Simulation summary

formula & symmetry & method & result \\
\hline
V$_4$HfPa$_4$Si$_3$O$_{28}$ & R3, rhombohedral & r2SCAN meta-GGA & cell volume V (hexagonal axes) 2250 Å³; number of formula units Z 3; volume per atom 18.75 Å³ \\
Sn$_2$GeSi$_5$ & Pm, monoclinic & MACE-MPA-0 (machine-learned potential) & cell volume V (8 atoms) 192.5 Å³ \\
SnPd$_3$Ca$_{16}$O$_{24}$ & R$\bar{3}$, rhombohedral & r2SCAN meta-GGA & cell volume V (hexagonal axes, Z = 3) 1694 Å³ \\
Cu$_3$SrSi$_2$ & P6$_3$/mmc, hexagonal & r²SCAN+D3(BJ) & cell volume V (12 atoms) 197.9 Å³ \\
ScVSi2 & Pmc21 & PET-OMat-S (machine-learned potential) & cell volume V (8 atoms) 123.1 Å³; volume per atom 15.39 Å³ \\
Ga$_2$Fe$_3$Cr$_3$B & P$\bar{6}$2m, hexagonal & r2SCAN meta-GGA & cell volume V 108.1 Å³; number of formula units Z 1 \\
layered LiRhO2 & R-3m & PW91 & cell volume V (hexagonal axes, 12 atoms) 116.2 Å³ \\
Al$_3$InP$_2$SbAs & Cm, monoclinic & PBE0 & cell volume V 388.9 Å³; number of atoms in the cell 16 \\
Ru$_2$Si & P$\bar{6}$2m, hexagonal & MACE-MPA-0 (machine-learned potential) & cell volume V 121.6 Å³; number of atoms in the cell 9 \\
Ti3NbC4 & Cmmm & r²SCAN+rVV10 & cell volume V (16 atoms) 166.1 Å³; volume per atom 10.38 Å³ \\
Al$_{12}$Nb$_3$Sc & P4mm, tetragonal & DFT (PBE) & cell volume V (16 atoms) 261.3 Å³; volume per atom 16.33 Å³ \\
GaCuF$_6$ & R$\bar{3}$, rhombohedral & r²SCAN+U & cell volume V (hexagonal axes, 24 atoms) 266.2 Å³ \\